Simulation summary

C$_{10}$H$_{11}$BrO$_2$ (P2$_1$, no. 4)
functional: hybrid DFT (HSE06)
calculated band gap: 4.13 eV

AgOs(PO$_4$)$_2$ (C2/m, no. 12)
functional: DFT (r2SCAN)
calculated band gap: 0.69 eV

CdGa$_4$Bi$_4$S (R3m, no. 160)
functional: hybrid DFT (HSE06)
calculated band gap: 0.00 eV

Ti$_2$AlC (R$\bar{3}$m, no. 166), -1.5% equibiaxial strain in (11$\bar{2}$0)
functional: DFT (LDA)
calculated band gap: 0.00 eV
experiment: unstrained Ti2AlC (MAX phase): band gap = 0 eV (metallic, no gap)